Q: What does r2SCAN+rVV10 with HSE06 band edges give for the InGaP2(001) [zincblende (100)]/AlAs(100) heterojunction, fit 2 (remark: not checked against measurements)?
A: The barrier height for holes going from InGaP2 to AlAs is 0.20 eV and the barrier height for electrons going from AlAs to InGaP2 is 0.00 eV.

Q: What does r2SCAN+rVV10 with HSE06 band edges give for P-4m2 AlGaAs2(100) [zincblende (110)] on P-3m1 HfS2(0001)?
A: The barrier height for holes going from AlGaAs2 to HfS2 is 1.18 eV and the barrier height for electrons going from HfS2 to AlGaAs2 is 1.09 eV.

Q: What does r2SCAN+rVV10 with HSE06 band edges give for C2/c Y2SiO5(20-1) on P212121 Ag2SiO3(011)?
A: The barrier height for holes going from Y2SiO5 to Ag2SiO3 is -1.19 eV and the barrier height for electrons going from Ag2SiO3 to Y2SiO5 is 3.35 eV.

Q: What does r2SCAN+rVV10 with HSE06 band edges give for the BaF2(110)/hexagonal MoTe2(0001) heterojunction?
A: The barrier height for holes going from BaF2 to MoTe2 is -3.38 eV and the barrier height for electrons going from MoTe2 to BaF2 is 4.24 eV.

Task: estimate the r2SCAN+rVV10 with HSE06 band edges result for P63mc ZnS(10-10) [4H polytype] on I-42m Ag2ZnSnS4(110).
Answer: barrier height for holes going from ZnS to Ag2ZnSnS4 -0.50 eV and barrier height for electrons going from Ag2ZnSnS4 to ZnS 1.61 eV

Q: What does r2SCAN+rVV10 with HSE06 band edges give for the MgCN2(01-12)/SnO(001) heterojunction?
A: The barrier height for holes going from MgCN2 to SnO is -1.65 eV and the barrier height for electrons going from SnO to MgCN2 is 3.14 eV.

Task: estimate the r2SCAN+rVV10 with HSE06 band edges result for the Cs2Se3(110)/Ge(111) heterojunction.
Answer: barrier height for holes going from Cs2Se3 to Ge -1.24 eV and barrier height for electrons going from Ge to Cs2Se3 -0.278 eV

Task: estimate the r2SCAN+rVV10 with HSE06 band edges result for the LaTaO4(100)/CoF2(100) heterojunction.
Answer: barrier height for holes going from LaTaO4 to CoF2 -0.17 eV and barrier height for electrons going from CoF2 to LaTaO4 -0.13 eV